LaCa2SbO6 (No. 7) / r2SCAN meta-GGA / E_above_hull 0.0 meV atom⁻¹ / E_coh 5.69 eV atom⁻¹ / volumetric mass density 5.31 g cm⁻³ / SOC-corrected formation energy -2.915 eV atom⁻¹
NbW4Si10 (I4/mmm) / r2SCAN meta-GGA / maximum ρλ over the transport axes 63.4 ×10⁻¹⁶ Ω m²
BiAu10La (No. 47) / r2SCAN meta-GGA / n(La 5d) per atom summed over filled states 1.9 / centroid of the occupied La 5d PDOS (EF = 0) -3.48 eV / n(La 4f) per atom summed over filled states 0.2 / centroid of the occupied La 4f PDOS (EF = 0) -2.51 eV / n(Au 5d) per atom summed over filled states 9.7 / centroid of the occupied Au 5d PDOS (EF = 0) -4.48 eV
CdNa2Cl4 (No. 55), positive charge carriers (holes) / HSE06 with spin–orbit coupling / max. power factor/τ (T = 300 K) 22 ×10¹⁰ W/(m K² s) / max. power factor/τ (T = 600 K) 29 ×10¹⁰ W/(m K² s) / max. power factor/τ (T = 900 K) 30 ×10¹⁰ W/(m K² s)